DFT results

Crystal & Symmetry & Functional & Result \\
\hline
monoclinic NPS₂Sc₄ & #10 & DFT-r2SCAN & interband ε2 (3 eV) 5.9; interband ε2 (5 eV) 8.4 \\
monoclinic Al₂Ba₂LaSb₄ & #12 & r2SCAN+rVV10 & interband ε2 (3 eV) 14; interband ε2 (5 eV) 9.0 \\
rhombohedral BaCa₂MgZn₄ & #166 & DFT-r2SCAN & interband ε2 (0.5 eV) 83; interband ε2 (0.75 eV) 59; interband ε2 (1 eV) 40; interband ε2 (1.25 eV) 31; interband ε2 (1.5 eV) 21; interband ε2 (2 eV) 12 \\
YZr3Ir2 & Pmc21 & DFT-r2SCAN & interband ε2 (3 eV) 14; interband ε2 (5 eV) 12 \\
LiPrSn2 & Cmcm & DFT-r2SCAN & interband ε2 (3 eV) 17; interband ε2 (5 eV) 8.1 \\
trigonal Am₂ClO₂ & #164 & DFT-r2SCAN & interband ε2 (3 eV) 2.2; interband ε2 (5 eV) 1.7 \\
orthorhombic Ga₄Sc₂Zn₃ & #64 & DFT-r2SCAN & interband ε2 (0.5 eV) 91; interband ε2 (0.75 eV) 57; interband ε2 (1 eV) 45; interband ε2 (1.25 eV) 44; interband ε2 (1.5 eV) 37; interband ε2 (2 eV) 26 \\
monoclinic Nb₃Ta₂Ti & #12 & DFT-r2SCAN & interband ε2 (3 eV) 17; interband ε2 (5 eV) 20 \\
cubic Fe₁₅Ir & #221 & DFT-r2SCAN & interband ε2 (3 eV) 15; interband ε2 (5 eV) 6.2 \\
rhombohedral CoCuPt₂ & #166 & DFT-r2SCAN & interband ε2 (0.5 eV) 73; interband ε2 (0.75 eV) 50; interband ε2 (1 eV) 39; interband ε2 (1.25 eV) 32; interband ε2 (1.5 eV) 27; interband ε2 (2 eV) 18 \\
tetragonal Ag₃AlCa₂Ge₄ & #115 & DFT-r2SCAN & interband ε2 (0.5 eV) 32; interband ε2 (0.75 eV) 23; interband ε2 (1 eV) 17; interband ε2 (1.25 eV) 12; interband ε2 (1.5 eV) 10; interband ε2 (2 eV) 16 \\
tetragonal Al₂CoMn₂Ni₂Pt & #115 & DFT-r2SCAN & interband ε2 (0.5 eV) 34; interband ε2 (0.75 eV) 16; interband ε2 (1 eV) 11; interband ε2 (1.25 eV) 9.6; interband ε2 (1.5 eV) 9.3; interband ε2 (2 eV) 13 \\
Y2Au3Si & Fmmm & DFT-r2SCAN & interband ε2 (3 eV) 6.3; interband ε2 (5 eV) 8.8 \\
TiRh4Zn2Ge & P4/mmm & DFT-r2SCAN & interband ε2 (3 eV) 22; interband ε2 (5 eV) 9.2 \\
HfZrNiRh & F-43m & DFT-r2SCAN & interband ε2 (3 eV) 12; interband ε2 (5 eV) 9.6 \\
tetragonal AuPdW & #129 & DFT-r2SCAN & interband ε2 (0.5 eV) 54; interband ε2 (0.75 eV) 54; interband ε2 (1 eV) 45; interband ε2 (1.25 eV) 37; interband ε2 (1.5 eV) 34; interband ε2 (2 eV) 24 \\